First-principles data

r²SCAN gives CsCuCdTe2 (I-4m2) a volume of the unit cell of 324.6 Å³ and a number of formula units Z of 2.

r²SCAN gives Sr4Mn4O11 (Amm2) a volume of the unit cell of 471.2 Å³, a number of formula units Z of 2 and a volume per atom of 12.40 Å³.